formula, symmetry, theory, formation energy per atom [eV per atom]
Gd6NpO12, R-3, r2SCAN, -3.68